Simulation summary

Compound; Space group; Functional; Result
Gd2Ir11B4; C2/m; DFT-r2SCAN; "volume of the conventional unit cell 474.3 Å³; number of atoms in the cell 34"
F12 K4 Na1 Zn3; Im-3m; DFT-r2SCAN; "volume of the conventional unit cell 543.6 Å³; number of formula units Z 2"
C2 Mo3; Fddd; DFT-r2SCAN; "volume of the conventional unit cell 924.8 Å³; number of formula units Z 16"
SnGe7Si2; R3m; DFT-r2SCAN; volume of the conventional unit cell (hexagonal axes, 30 atoms) 702.4 Å³
TaCu3Al2; P63/mmc; DFT-PBEsol; volume of the conventional unit cell (12 atoms) 161.9 Å³
cubic SrSnO3; Pm-3m; DFT-PBE; "volume of the conventional unit cell 68.98 Å³; number of atoms in the cell 5"
Hf1 Si1; Cmcm; DFT-HSE06; "volume of the conventional unit cell 135.5 Å³; number of atoms in the cell 8; volume per atom 16.93 Å³"
Cd1 Cu1 Gd1; P-62m; DFT-PBEsol; "volume of the conventional unit cell 183.7 Å³; number of formula units Z 3"